Calculated properties

CuMg2GaS4 [I-42m, tetragonal]; HSE06; lattice thermal conductivity in its best direction at 300 K by the Boltzmann equation in HSE06: 5.88 W/(m K)
magnesium germanium diphosphide (MgGeP2) [I-42d, tetragonal], temperature: 300; HSE06; lattice thermal conductivity in its best direction at 300 K by the Boltzmann equation in HSE06: 26.34 W/(m K); mean lattice thermal conductivity with one isotope of each element at 300 K by the Boltzmann equation in HSE06: 25.58 W/(m K); share of the heat-carrying phonons' scattering that is by four-phonon collisions at 300 K by the Boltzmann equation in HSE06: 6.3 %; free path beyond which half of the heat is carried at 300 K by the Boltzmann equation in HSE06: 209.1 nm; lattice thermal conductivity along a at 300 K by the Boltzmann equation in HSE06: 23.18 W/(m K); lattice thermal conductivity along b at 300 K by the Boltzmann equation in HSE06: 23.18 W/(m K)
ZnSiAsP [I212121, orthorhombic]; HSE06; lattice thermal conductivity in its best direction at 300 K by the Boltzmann equation in HSE06: 20.10 W/(m K)
magnesite (MgCO3) [R-3c], temperature: 300, grain: 20; HSE06; lattice thermal conductivity in its best direction at 300 K by the Boltzmann equation in HSE06: 15.31 W/(m K); mean lattice thermal conductivity with one isotope of each element at 300 K by the Boltzmann equation in HSE06: 15.57 W/(m K); share of the heat-carrying phonons' scattering that is by four-phonon collisions at 300 K by the Boltzmann equation in HSE06: 13.9 %; free path beyond which half of the heat is carried at 300 K by the Boltzmann equation in HSE06: 18.6 nm; lattice thermal conductivity along a at 300 K by the Boltzmann equation in HSE06: 15.31 W/(m K); lattice thermal conductivity along b at 300 K by the Boltzmann equation in HSE06: 15.31 W/(m K); vs experiment: thermal conductivity 5.83 W/(m K) (magnesite)
CuRhO2 [P63/mmc], temperature: 300; HSE06; lattice thermal conductivity in its best direction at 300 K by the Boltzmann equation in HSE06: 120.65 W/(m K); mean lattice thermal conductivity with one isotope of each element at 300 K by the Boltzmann equation in HSE06: 123.73 W/(m K); share of the heat-carrying phonons' scattering that is by four-phonon collisions at 300 K by the Boltzmann equation in HSE06: 9.0 %; free path beyond which half of the heat is carried at 300 K by the Boltzmann equation in HSE06: 164.5 nm; lattice thermal conductivity along a at 300 K by the Boltzmann equation in HSE06: 120.65 W/(m K); lattice thermal conductivity along b at 300 K by the Boltzmann equation in HSE06: 120.65 W/(m K)
VOF [I4/m], temperature: 300; HSE06 (remark: without scattering by spins, k-mesh untested); lattice thermal conductivity in its best direction at 300 K by the Boltzmann equation in HSE06: 25.35 W/(m K); mean lattice thermal conductivity with one isotope of each element at 300 K by the Boltzmann equation in HSE06: 13.44 W/(m K); lattice thermal conductivity along a at 300 K by the Boltzmann equation in HSE06: 7.47 W/(m K); lattice thermal conductivity along b at 300 K by the Boltzmann equation in HSE06: 7.47 W/(m K); lattice thermal conductivity along c at 300 K by the Boltzmann equation in HSE06: 25.35 W/(m K)